First-principles data

ordered Ge0.75Si0.25 in P3m1 by PET-MAD-S 1.6 (machine-learned potential) -> unit-cell volume 265.7 Å³, number of atoms in the cell 12